{"formula": "La4 Pd12 Sn1", "sg": "Im-3m", "xc": "DFT-r2SCAN", "principal EFG component V_zz at the La site [×10²¹ V/m²]": -3.08, "La-site field-gradient asymmetry parameter": 0.00, "absolute value of the nuclear quadrupole coupling constant of lanthanum [MHz]": 15.3, "maximum lanthanum nuclear quadrupole resonance (NQR) frequency [MHz]": 3.29, "principal EFG component V_zz at the Sn site [×10²¹ V/m²]": 0.00}
{"formula": "Cu1 Ge2 Ti2", "sg": "C2/m", "xc": "DFT-r2SCAN", "absorptive part of the interband relative permittivity at 3 eV": 15, "absorptive part of the interband relative permittivity at 5 eV": 12}
{"formula": "Mo3 Nb1 W1", "sg": "C2/m", "xc": "DFT-r2SCAN", "absorptive part of the interband relative permittivity at 0.5 eV": 41, "absorptive part of the interband relative permittivity at 0.75 eV": 26, "absorptive part of the interband relative permittivity at 1 eV": 31, "absorptive part of the interband relative permittivity at 1.25 eV": 33, "absorptive part of the interband relative permittivity at 1.5 eV": 32, "absorptive part of the interband relative permittivity at 2 eV": 27}
{"formula": "Cd4 Mg2 Sr1", "sg": "I4/mmm", "xc": "DFT-r2SCAN", "shortest Cd–Cd distance [Å]": 2.89, "shortest Mg–Mg distance [Å]": 2.94, "distance between the nearest strontium and cadmium atoms [Å]": 3.29}
{"formula": "Br2 F2 Pb1 Sr1", "sg": "P4mm", "xc": "DFT-r2SCAN", "average atomic basin volume of strontium from Bader analysis [Å3]": 17.4, "average atomic basin volume of lead from Bader analysis [Å3]": 21.5, "average atomic basin volume of bromine from Bader analysis [Å3]": 33.7, "average atomic basin volume of fluorine from Bader analysis [Å3]": 13.5}
{"formula": "At2 Pb1 Y2", "sg": "R-3m", "xc": "r2SCAN+rVV10", "n(At 6p) per atom summed over filled states": 5.2, "normalized first moment of the occupied At 6p projected density of states about the VBM [eV]": -3.66}
{"formula": "ordered AgAlTe1.5Se0.5", "sg": "C2", "case": "antisite selenium on the tellurium sublattice (Se_Te), growth environment most conducive to this defect, lattice site 4c (0.25, 0.73, 0.73)", "xc": "r2SCAN+rVV10 with HSE06 band edges", "E_f(q = 0, E_F = E_VBM) [eV]": 0.11}
{"formula": "Ag1 Pt5 Si1", "sg": "P4/mmm", "xc": "DFT-r2SCAN", "absorptive part of the interband relative permittivity at 3 eV": 11, "absorptive part of the interband relative permittivity at 5 eV": 6.3}
{"formula": "BaTiF6 (barium hexafluorotitanate)", "sg": "R-3m", "case": "n-type carriers", "xc": "HSE06+SOC", "remark": "The electrons are so heavy that they may hop rather than move in bands, which the calculation assumes", "S at carrier concentration 1e+18 cm⁻³ and T = 600 K [μV K⁻¹]": -846, "S at carrier concentration 1e+19 cm⁻³ and T = 600 K [μV K⁻¹]": -647, "S at carrier concentration 1e+20 cm⁻³ and T = 600 K [μV K⁻¹]": -449, "S at carrier concentration 1e+21 cm⁻³ and T = 600 K [μV K⁻¹]": -250}
{"formula": "amorphous Co26Fe63P11 alloy", "xc": "DFT-r2SCAN", "remark": "a learned potential made the glass", "dens. [g/cc]": 7.64}
{"formula": "Au3 Cu1 Ga4 Sr2", "sg": "P-4m2", "xc": "DFT-r2SCAN", "hyperbolic bandwidth [eV]": 0.00, "absorptive part ε_2 of the interband dielectric function averaged from 800 to 2500 nm": 36}
{"formula": "ordered CdTe0.75S0.25", "sg": "Pmm2", "xc": "r2SCAN+rVV10", "stiffness coefficient c44 [GPa]": 19.9, "stiffness coefficient c55 [GPa]": 19.8, "stiffness coefficient c66 [GPa]": 8.4}
{"formula": "C6H8Cu2I2N2", "sg": "P-1", "xc": "r2SCAN+rVV10", "compression modulus [GPa]": 16}
{"formula": "Ca2 Pt2 Sn1", "sg": "Immm", "xc": "DFT-r2SCAN", "Ca 3d PDOS at E_F (states/eV/Ca atom)": 0.25, "Pt 5d PDOS at E_F (states/eV/Pt atom)": 0.29, "Sn 5s PDOS at E_F (states/eV/Sn atom)": 0.036, "Sn 5p PDOS at E_F (states/eV/Sn atom)": 0.96}
{"formula": "La1 Mg2 Ni9", "sg": "R-3m", "xc": "DFT-r2SCAN", "La 5d PDOS at E_F (states/eV/La atom)": 0.30, "La 4f PDOS at E_F (states/eV/La atom)": 0.059, "Ni 3d PDOS at E_F (states/eV/Ni atom)": 0.70}
{"formula": "orthorhombic barium disilicide", "sg": "Pnma", "xc": "DFT-r2SCAN", "n(Ba 5p) per atom summed over filled states": 6.0, "normalized first moment of the occupied Ba 5p projected density of states about the VBM [eV]": -13.34, "n(Si 3p) per atom summed over filled states": 3.1, "normalized first moment of the occupied Si 3p projected density of states about the VBM [eV]": -2.19}